AgInSeS (space group No. 24), mobile electrons
functional: r2SCAN + SOC
remark: The undoped crystal's own electrons and holes change the coefficient by 10 μV/K or more up to 10¹⁸ per cm³ at 900 K, and the second set's often at heavier doping and lower temperature too. Those values hang on the gap, and on giving electrons and holes the same relaxation time. r2SCAN usually makes a gap too narrow. HSE06 gives these bands a gap of 1.23 eV
Seebeck coefficient α for a doping density of 1e+18/cm³ at 300 K: -213 uV/K
Seebeck coefficient α for a doping density of 1e+19/cm³ at 300 K: -73 uV/K
Seebeck coefficient α for a doping density of 1e+20/cm³ at 300 K: -23 uV/K